Q: What does r2SCAN give for MgTa2Ni9 (P4/mmm)?
A: The small-sphere absorption in water over the 400–700 nm range is 8.8 μm²/μm³ and the small-sphere absorption in water over the 700–1350 nm range is 2.1 μm²/μm³.

Task: estimate the r2SCAN result for ZrPdAl5 intermetallic (P4/mmm, #123).
Answer: small-sphere absorption in water over the 400–700 nm range 14 μm²/μm³ and small-sphere absorption in water over the 700–1350 nm range 6.3 μm²/μm³